Calculated properties

| Formula | Symmetry | Functional | Result |
|---|---|---|---|
| C13H11BF2N2O | P-1, triclinic | r²SCAN+rVV10 | electrons per atom (filled shells, C 2p) 2.8; band centre from the valence band top (filled shells, C 2p) -5.14 eV; electrons per atom (filled shells, H 1s) 0.7; band centre from the valence band top (filled shells, H 1s) -5.66 eV; electrons per atom (filled shells, B 2p) 1.0; band centre from the valence band top (filled shells, B 2p) -6.84 eV |
| intermetallic Ba3TiBi3 | Cmce, orthorhombic | r²SCAN+rVV10 | electrons per atom (filled shells, Ba 5p) 6.0; band centre from the Fermi level (filled shells, Ba 5p) -14.42 eV; electrons per atom (filled shells, Ti 3d) 2.8; band centre from the Fermi level (filled shells, Ti 3d) -1.83 eV; electrons per atom (filled shells, Bi 6s) 1.8; band centre from the Fermi level (filled shells, Bi 6s) -10.68 eV |